Q: What does r²SCAN give for intermetallic ScTi3Cu2 (P4mm, tetragonal)?
A: The nearest neighbours (Ti–Cu) is 2.64 Å and the nearest neighbours (Sc–Cu) is 2.85 Å.

Task: estimate the r²SCAN result for Dy3ONS2 (C2/m, monoclinic).
Answer: nearest neighbours (Dy–N) 2.15 Å, nearest neighbours (Dy–O) 2.24 Å and nearest neighbours (Dy–S) 2.73 Å